Simulation summary

Calculations on CsRbCaH4 (cesium rubidium calcium hydride) in Cmcm with SCAN+rVV10 yield a volume of the unit cell (Z = 4) of 611.8 Å³ and a volume per atom of 21.85 Å³.
Calculations on CrTi3S8 (chromium titanium sulfide) in R-3m with r²SCAN+rVV10 yield a volume of the unit cell (hexagonal axes) of 697.7 Å³ and a number of formula units Z of 3.
Calculations on RbMn3TiO8 in Cm with r2SCAN yield a volume of the unit cell (26 atoms) of 399.9 Å³.
Calculations on BiAsO4 in Pbcn with HISS yield a volume of the unit cell of 309.9 Å³ and a number of atoms in the cell of 24.